## ordered Al1.25Ga0.75O3 (No. 1)
WC results
remark: doubtful: it includes the strain energy of another functional's geometry
mixing energy relative to Ga2O3 and Al2O3 in the Pbcn structure: -0.521 meV per atom

## Tl2BiAuCl6 (No. 1)
r²SCAN+rVV10 results
electron effective mass: 0.64 m₀

## BaCaBiTaO6 (R3)
MACE-MPA-0+D3(BJ) (machine-learned potential) results
lowest Γ-point phonon frequency excluding acoustic modes (imaginary reported as negative): 86.56 1/cm

## TiW7 (Im-3m)
r²SCAN results
remark: without LO-TO splitting
highest Γ-point phonon frequency: 316 1/cm

## Rb2SnSi3O9 (No. 176), at 300 K
r²SCAN results
lattice thermal conductivity along the a axis: 2.3 W m⁻¹ K⁻¹
b-axis lattice thermal conductivity: 2.3 W m⁻¹ K⁻¹
lattice thermal conductivity κl in the c direction: 2.9 W m⁻¹ K⁻¹

## CaScMg2 (No. 123)
r²SCAN results
partial DOS of Ca 3d states at EF per eV and Ca atom: 0.75
partial DOS of Sc 3d states at EF per eV and Sc atom: 1.14

## BiSnSbO6 (P312)
r²SCAN results
elastic shear modulus: 66 GPa
Young modulus: 172 GPa

## dimagnesium silicate (Mg2SiO4) (No. 164), Li replacing Mg, site 3f at 0.5 0 0.5
r²SCAN with HSE06 band edges results
remark: further charges may be stable
PL band width W(300 K) for electron capture by the 0 state: 0.81 eV

## BaMn2O3 (No. 71)
r²SCAN+U results
Ba root mean square displacement (1D RMSD) at 0 K: 0.037 angstrom
Mn root mean square displacement (1D RMSD) at 0 K: 0.043 angstrom
O root mean square displacement (1D RMSD) at 0 K: 0.061 angstrom

## TlSbO2 (C2/c)
r²SCAN+rVV10 results
Tl 6s orbital occupancy per atom: 1.7
occupied Tl 6s band center relative to the valence band maximum: -3.97 eV
Tl 6p orbital occupancy per atom: 0.8
occupied Tl 6p band center relative to the valence band maximum: -3.47 eV
Sb 5s orbital occupancy per atom: 1.4
occupied Sb 5s band center relative to the valence band maximum: -7.24 eV

## tin(IV) oxide (SnO2) (No. 61), +0.5% biaxial strain in the (001) plane
r²SCAN results
remark: without LO-TO splitting
highest Γ-point phonon frequency: 731 1/cm
experimental value: unstrained SnO2 (rutile, P42/mnm): highest zone-centre phonon = 782 cm⁻¹ (single crystal, B2g, Raman active)

## Zn2SnSiN4 (No. 82)
r²SCAN results
in-plane (ab) hole effective mass: 1.2 m₀
hole effective mass along [001]: 1.8 m₀

## Ca2AuP (No. 225)
r²SCAN shifted to the HSE06 gap results
direct-transition absorption coefficient α(589 nm): 39 per μm
maximum theoretical PV efficiency for a 0.5-micrometer-thick absorber (direct absorption only): 19.9 %

## SrCuPuSe3 (No. 63)
r²SCAN+rVV10 results
μ_Cu: -0.03 μ_B
μ_Pu: 4.81 μ_B

## Ni2InGa (P4/mmm)
r²SCAN results
mean net atomic charge of Ni from Bader analysis: -0.34 e
mean net atomic charge of In from Bader analysis: 0.34 e
mean net atomic charge of Ga from Bader analysis: 0.34 e

## GeAs2O4 (No. 14), H in an interstitial position
r²SCAN with HSE06 band edges results
remark: further charges may be stable
charge-state transition level (+/−) referenced to the VBM: 1.84 eV
charge-state transition level (+/−) under the CBM: 2.14 eV